{"formula": "VS2N3Br2", "sg": "P-1", "case": "neutral Xe interstitial, 32-atom cell, from the pure elements", "xc": "r2SCAN", "remark": "doubtful: it includes the strain energy of another functional's geometry", "energy of formation [eV]": 1.68}
{"formula": "rubidium sodium gallium oxide RbNa₂GaO₃", "sg": "Cmcm", "xc": "r2SCAN", "convex hull distance ΔE_hull [meV/atom]": 0.0, "cohesive energy Ec [eV/atom]": 3.83, "ρ_calc [g/cm3]": 3.96}
{"formula": "CF on PdSe2", "xc": "r2SCAN+rVV10 with HSE06 band edges", "conduction-band offset (CF minus PdSe₂) [eV]": -0.341}
{"formula": "Sr₂BN₂I", "sg": "P2₁/m", "case": "temp. 600 K", "xc": "r2SCAN", "size of cubic forces relative to harmonic forces in per cent for classical thermal motion": 25}
{"formula": "Ag-Au compound AgAu₂", "sg": "Cmcm", "xc": "r2SCAN", "4d-projected electron count per Ag site in the occupied bands": 9.9, "Ag 4d-band center vs. EF (occupied states) [eV]": -4.61, "5d-projected electron count per Au site in the occupied bands": 9.8, "Au 5d-band center vs. EF (occupied states) [eV]": -4.29}
{"formula": "holmium platinum antimonide HoPtSb", "sg": "F4̄3m", "xc": "r2SCAN+rVV10", "bulk modulus [GPa]": 116}
{"formula": "CoSn₃P₄O₁₆", "sg": "Pm", "xc": "r2SCAN+U", "n-type DOS effective mass [m_0]": 1.1, "conduction band effective density of states Nc at room temperature [per cm³]": 2.8e+19, "energy separation to the next conduction band of the same spin [eV]": 0.60, "effective hole mass [m_0]": 2.0, "density of states effective mass of holes [m_0]": 3.5, "effective valence band density of states (300 K) [per cm³]": 1.7e+20}
{"formula": "cesium mercury iodide Cs₂Hg₃I₈", "sg": "Cm", "case": "geometry: r2SCAN-rVV10", "xc": "DD-r2SCANH with spin-orbit coupling", "calculated smallest direct gap [eV]": 3.11}
{"formula": "Al₄Rb₃KAs₄O₂", "sg": "P1", "xc": "mBEEF", "remark": "doubtful: it includes the strain energy of another functional's geometry", "ΔE_mix vs. C2/m Rb₂Al₂As₂O and C2/m K₂Al₂As₂O [meV/atom]": 1.860}
{"formula": "half-Heusler BiPdY", "case": "temp. 600 K", "xc": "r2SCAN", "phonon frequency below which 50% of the heat is carried for a grain size of 100 nm [cm^-1]": 58, "phonon frequency below which 90% of the heat is carried for a grain size of 100 nm [cm^-1]": 91}
{"formula": "Zn₄TeSSe₂", "sg": "P1", "xc": "PET-OMat-S (machine-learned potential)", "isotropic aggregate VS [km s⁻¹]": 2.269, "elastic Debye temperature θD [K]": 260.8}
{"formula": "scandium hafnium selenide ScHfSe₃", "sg": "C2/m", "xc": "r2SCAN", "ΔEf [eV/atom]": -1.67}
{"formula": "barium lanthanum tantalum oxide Ba₂LaTaO₆", "sg": "C2/m", "xc": "r2SCAN", "distance between the nearest tantalum and oxygen atoms [Å]": 2.00, "distance between the nearest lanthanum and oxygen atoms [Å]": 2.39, "distance between the nearest barium and oxygen atoms [Å]": 2.70}
{"formula": "magnesium cadmium zinc oxide Mg₆CdZnO₈", "sg": "P4/mmm", "case": "Mg vacancy, crystallographic site 1a located at 0, 0, 0", "xc": "HSE06", "(0/-) level relative to the valence band maximum [eV]": 0.04, "(0/-) level's depth below the conduction band minimum [eV]": 2.92, "(-/2-) level relative to the valence band maximum [eV]": 0.17, "(-/2-) level's depth below the conduction band minimum [eV]": 2.79}
{"formula": "Y-Zn-Ag compound Y₆ZnAg", "sg": "I4/mmm", "xc": "MS-B86bl", "average volume per atom [Å³ per atom]": 28.8}
{"formula": "amorphous Ta90Zr10 oxide", "xc": "r2SCAN with HSE06's shift", "remark": "a learned potential made the glass", "calculated Tauc optical gap [eV]": 4.615, "n at 633 nm": 2.129}
{"formula": "tantalum rhodium carbide Ta₂RhC", "sg": "R3̄m", "xc": "HSE12", "near-Fermi-level density of states (DOS, window half-width ≈ 0.4 eV) [states/eV per atom]": 0.336}
{"formula": "Y₈CAs₃Te₃", "sg": "R3̄m", "xc": "r2SCAN+rVV10", "average interband dielectric loss factor ε″ over the 800–2500 nm band": 5.9}
{"formula": "IrAgCu6", "sg": "P4/mmm", "case": "neutral Cu-on-Ag antisite, 32-atom cell, from the pure elements", "xc": "HSE06", "remark": "doubtful: it includes the strain energy of another functional's geometry", "energy of formation [eV]": -0.25}
{"formula": "ScInSe2", "sg": "R-3m", "case": "electrons", "xc": "HSE06 + spin-orbit coupling", "maximum PF/τ at room temperature [×10¹⁰ W/(m K² s)]": 13, "maximum PF/τ at 600 K [×10¹⁰ W/(m K² s)]": 45, "maximum PF/τ at 900 K [×10¹⁰ W/(m K² s)]": 80}
{"formula": "Mg-Pd-Al compound Mg₃Pd₃Al", "sg": "R3̄m", "xc": "r2SCAN", "product of resistivity and electron mean free path along the least favourable axis [×10⁻¹⁶ Ω m²]": 12.7}
{"formula": "a-Ga₀.₅₂In₀.₄₈O₁.₅", "xc": "r2SCAN", "remark": "a learned potential made the glass", "static dielectric constant ε0": 13.7}
{"formula": "Fe-Al compound Fe₇Al₂", "sg": "P3̄m1", "case": "3 GPa", "xc": "PBEsol", "magnetization M [Bohr magnetons per atom]": 1.48}
{"formula": "cobalt palladium germanide CoPdGe", "sg": "Pnma", "case": "double counting: fixed, bands: r2scan, kelvin: 600", "xc": "r2SCAN+DMFT at 600 K with a fixed double counting", "relative DMFT spectral weight of the magnetic ions at the poorer gap edge (taken as 0 for no gap or a gap set by a wide band) [%]": 0.00}